- MoSe2 [C2/m]: optPBE-vdW cell volume (12 atoms) 265.7 Å³
- Ta2TiN3 [No. 8]: HSE06 hybrid DFT cell volume (Z = 2) 123.8 Å³
- Sr2CaB6O12 [No. 148]: GGA-PBEsol cell volume (hexagonal axes, Z = 3) 731.2 Å³
- Ga4PBiSb2 [Pmm2]: SevenNet-0 (machine-learned potential) cell volume 225.4 Å³, number of formula units Z 1
- RbMnSn2I8 [No. 2]: r2SCAN+U+rVV10 cell volume 952.1 Å³, number of formula units Z 2, volume per atom 39.67 Å³
- Ti2VIr2CuGa2 [P-4m2]: GGA-PBEsol cell volume 111.0 Å³, number of formula units Z 1
- Sr2CaTeO6 [Fm-3m]: r2SCAN meta-GGA cell volume (Z = 4) 561.6 Å³
- TaNbMoWSe8 [No. 25]: optB88-vdW cell volume (12 atoms) 267.9 Å³, volume per atom 22.32 Å³
- SnSe2 [No. 227]: GGA-PBEsol cell volume (48 atoms) 1270 Å³
- RuC4O4F6 [P-1]: r2SCAN+rVV10 cell volume 365.1 Å³, number of formula units Z 2
- Th3P4-type La3S4: optB86b-vdW cell volume (Z = 4) 654.4 Å³
- Sc3Zr4Pd4 [No. 139]: r2SCAN meta-GGA cell volume (22 atoms) 432.5 Å³
- Ba3TaTi2O9 [No. 123]: MACE-MPA-0 (machine-learned potential) cell volume (15 atoms) 204.7 Å³
- CsAs3O4Cl2 [No. 1]: r2SCANh cell volume 248.2 Å³, number of formula units Z 1
- NbRu2RhAl2 [No. 99]: PET-OMat-S (machine-learned potential) cell volume (6 atoms) 87.06 Å³, volume per atom 14.51 Å³
- Ca3Al2Ge3O12 garnet: r2SCAN meta-GGA cell volume (Z = 8) 1779 Å³, volume per atom 11.12 Å³